Q: What does r²SCAN give for Sr2Mg2P3 [C2/m]?
A: The rms displacement at 298 K (P, a) is 0.088 Å, the rms displacement at 298 K (P, b) is 0.092 Å and the rms displacement at 298 K (P, c) is 0.086 Å.

Q: What does r2SCAN+rVV10 give for Rb$_{2}$TcIBr$_{5}$ [I4mm, tetragonal]?
A: The distance to the next valence band of its spin is 0.00 eV.

Q: What does PET-OMat-S (machine-learned potential) give for Zr$_{2}$Ti$_{2}$Au [Cmmm, orthorhombic]?
A: The lowest optical phonon at the zone centre (negative if imaginary) is 53.41 cm⁻¹.

Task: estimate the GGA-PBEsol result for Co$_{3}$Al$_{2}$ [R$\bar{3}$m, rhombohedral] (under uniaxial strain of -1.6% in the [0001] direction).
Answer: net magnetic moment 0.49 μB per atom

Q: What does r²SCAN give for Sr$_{2}$Ca$_{6}$Y$_{4}$Hf$_{17}$Al$_{5}$Te$_{12}$ [I4/mmm, tetragonal]?
A: The formation energy is -1.01 eV per atom.

Q: What does r²SCAN give for SmAlO3 [Pnma]?
A: The strongest infrared line is 434 cm-1, the strongest infrared line's intensity is 798 km/mol, the total infrared intensity is 4320 km/mol and the highest polar longitudinal frequency is 754 cm-1.

Q: What does PET-MAD-S 1.6 (machine-learned potential) give for Cs$_{5}$AgCl$_{4}$ [I4/mmm, tetragonal] (remark: without LO-TO splitting)?
A: The highest zone-center phonon frequency is 140 cm⁻¹.

Q: What does r²SCAN give for La$_{2}$Mg$_{2}$Al$_{15}$ [R$\bar{3}$m, rhombohedral]?
A: The bulk modulus is 76 GPa.